First-principles data

Calculations on Te2SO7 (No. 31) with r2SCAN meta-GGA yield an optical permittivity ε_opt of 3.80.

Calculations on NaSrAs (Pnma) with r2SCAN meta-GGA yield an optical permittivity ε_opt of 7.27.

With r2SCAN meta-GGA, we obtain for Ca4LiB3N6 (No. 229) an optical permittivity ε_opt of 4.10, a frequency of the softest optical mode at the Brillouin-zone center of 141 cm⁻¹, a maximum zone-center phonon frequency with LO-TO splitting of 1795 cm⁻¹ and a mean infrared-active phonon frequency of 227 cm⁻¹.

With HSE06 hybrid DFT, we obtain for LiRaF3 (Pm-3m) an optical permittivity ε_opt of 2.48, a frequency of the softest optical mode at the Brillouin-zone center of 119 cm⁻¹ and a maximum zone-center phonon frequency with LO-TO splitting of 460 cm⁻¹.

With r2SCAN meta-GGA, we obtain for lead chloride iodide (PbICl) (No. 62) an optical permittivity ε_opt of 6.62.

With r2SCAN meta-GGA, we obtain for zircon-type lutetium arsenate an optical permittivity ε_opt of 3.43, a frequency of the softest optical mode at the Brillouin-zone center of 94 cm⁻¹ and a maximum zone-center phonon frequency with LO-TO splitting of 942 cm⁻¹.

With r2SCAN meta-GGA, we obtain for Ca2BN5 (No. 12) an optical permittivity ε_opt of 3.30, a frequency of the softest optical mode at the Brillouin-zone center of 114 cm⁻¹ and a maximum zone-center phonon frequency with LO-TO splitting of 2210 cm⁻¹.

Calculations on the cesium bismuth platinum oxide CsBiPtO3 (No. 12) with r2SCAN meta-GGA yield an optical permittivity ε_opt of 4.09, a frequency of the softest optical mode at the Brillouin-zone center of -34 cm⁻¹ and a maximum zone-center phonon frequency with LO-TO splitting of 627 cm⁻¹.

Calculations on the cesium sodium sulfide CsNaS (No. 129) with r2SCAN meta-GGA yield an optical permittivity ε_opt of 3.60.

With r2SCAN meta-GGA, we obtain for magnesium fluoride (MgF2) (No. 87) an optical permittivity ε_opt of 1.75, a frequency of the softest optical mode at the Brillouin-zone center of 119 cm⁻¹ and a maximum zone-center phonon frequency with LO-TO splitting of 602 cm⁻¹. In the lab, MgF2 (rutile, P42/mnm) shows an electronic permittivity of 1.91.

Calculations on CaYAlO4 (I4mm) with r2SCAN meta-GGA yield an optical permittivity ε_opt of 3.81, a frequency of the softest optical mode at the Brillouin-zone center of 128 cm⁻¹, a maximum zone-center phonon frequency with LO-TO splitting of 867 cm⁻¹ and a mean infrared-active phonon frequency of 170 cm⁻¹.

With r2SCAN meta-GGA, we obtain for rubidium tetrafluoroborate (RbBF4) (No. 216) an optical permittivity ε_opt of 1.75, a min. optical phonon freq. of -38 cm⁻¹ and a maximum zone-center phonon frequency with LO-TO splitting of 1142 cm⁻¹.